DFT results

## ScMnNiPt (space group F-43m, cubic), cell parameters taken from ScMnRhPt
PBEsol+DMFT results
largest lasting moment of a d shell in the paramagnet: 3.861 μB
largest instantaneous moment of a d shell: 3.958 μB

## Pt4NiCu5 (space group P4/mmm, tetragonal), (001) biaxial strain, ε = +2%
PBEsol+DMFT results
largest lasting moment of a d shell in the paramagnet: 0.463 μB
largest instantaneous moment of a d shell: 1.005 μB
mass enhancement of the quasiparticles: 1.208

## Pt4Ni5 (space group I4/mmm, tetragonal), (100)-oriented surface, slab thickness = 15.6 Å
PBEsol+DMFT results
largest lasting moment of a d shell in the paramagnet: 0.748 μB
largest instantaneous moment of a d shell: 1.069 μB

## HfFeNiSi2 (space group I-4m2, tetragonal), ε_[001] = -2.4%, uniaxial
PBEsol+DMFT results
largest lasting moment of a d shell in the paramagnet: 0.466 μB
largest instantaneous moment of a d shell: 1.674 μB
mass enhancement of the quasiparticles: 1.455

## Hf3Fe (space group Pm-3n)
PBEsol+DMFT results
remark: not the ground state
largest lasting moment of a d shell in the paramagnet: 1.045 μB
largest instantaneous moment of a d shell: 2.150 μB
mass enhancement of the quasiparticles: 1.411

## CrCu5 (space group Cm, monoclinic)
PBEsol+DMFT results
largest lasting moment of a d shell in the paramagnet: 3.671 μB
largest instantaneous moment of a d shell: 3.871 μB

## Fe2CoNiGe8 (space group Immm)
PBEsol+DMFT results
largest lasting moment of a d shell in the paramagnet: 0.511 μB
largest instantaneous moment of a d shell: 1.706 μB
mass enhancement of the quasiparticles: 1.665

## Mo2PtNiSi2 (space group F-43m, cubic)
PBEsol+DMFT results
largest lasting moment of a d shell in the paramagnet: 0.632 μB
largest instantaneous moment of a d shell: 1.898 μB
mass enhancement of the quasiparticles: 1.342

## WV2S2Se4 (space group P3m1, trigonal), [11-20], [1-100] shear strain component = +1.5%
PBEsol+DMFT results
largest lasting moment of a d shell in the paramagnet: 0.558 μB
largest instantaneous moment of a d shell: 1.865 μB
mass enhancement of the quasiparticles: 1.569

## TiNbAl6 (space group Cmme)
PBEsol+DMFT results
largest lasting moment of a d shell in the paramagnet: 0.157 μB
largest instantaneous moment of a d shell: 1.720 μB
mass enhancement of the quasiparticles: 1.123

## VPtO4 (space group I41md, tetragonal)
PBEsol+DMFT results
remark: not the ground state
largest lasting moment of a d shell in the paramagnet: 0.993 μB
largest instantaneous moment of a d shell: 1.576 μB
mass enhancement of the quasiparticles: 5.023

## Ti3MoIr2 (space group Cmmm)
PBEsol+DMFT results
largest lasting moment of a d shell in the paramagnet: 0.044 μB
largest instantaneous moment of a d shell: 1.706 μB
mass enhancement of the quasiparticles: 1.073

## NbCo2 (space group Fd-3m)
PBEsol+DMFT results
largest lasting moment of a d shell in the paramagnet: 0.240 μB
largest instantaneous moment of a d shell: 1.752 μB
mass enhancement of the quasiparticles: 1.390

## Cu3InFe2S6 (space group C2)
PBEsol+DMFT results
remark: not the ground state
largest lasting moment of a d shell in the paramagnet: 2.878 μB
largest instantaneous moment of a d shell: 3.064 μB

## Mg2RuCu (space group P4/mmm, tetragonal), (110) biaxial strain, ε = +3%
PBEsol+DMFT results
largest lasting moment of a d shell in the paramagnet: 0.199 μB
largest instantaneous moment of a d shell: 1.315 μB
mass enhancement of the quasiparticles: 1.268

## TaPd3 (space group Pmmn)
PBEsol+DMFT results
largest lasting moment of a d shell in the paramagnet: 0.022 μB
largest instantaneous moment of a d shell: 0.774 μB
mass enhancement of the quasiparticles: 1.017